Calculated properties

Q: What does DFT (r2SCAN) give for ScFe6Be6 (space group Immm) (remark: the magnetic order is undecided)?
A: The largest site-resolved magnetic moment is 2.37 μB, the saturation magnetic polarisation J_s is 0.90 T, the spin polarization ratio at the Fermi energy (absolute value) is 39 % and the energy of the lowest non-ferromagnetic order relative to the ferromagnetic state is 0.0 meV per magnetic atom.

Q: What does r²SCAN+U give for RbCo2F6 (space group P42/mmc)?
A: The largest site-resolved magnetic moment is 3.11 μB, the saturation magnetic polarisation J_s is 0.09 T and the energy of the lowest non-ferromagnetic order relative to the ferromagnetic state is -104 meV per magnetic atom.

Q: What does r²SCAN+U+rVV10 give for I6MnNaTi (space group #149) (remark: the magnetic order is undecided)?
A: The largest site-resolved magnetic moment is 4.61 μB, the saturation magnetic polarisation J_s is 0.22 T and the energy of the lowest non-ferromagnetic order relative to the ferromagnetic state is 0.0 meV per magnetic atom.

Task: estimate the DFT (r2SCAN) result for CmB12 (space group #225).
Answer: largest site-resolved magnetic moment 6.51 μB, saturation magnetic polarisation J_s 0.00 T, spin polarization ratio at the Fermi energy (absolute value) 0.0 % and energy of the lowest non-ferromagnetic order relative to the ferromagnetic state -103 meV per magnetic atom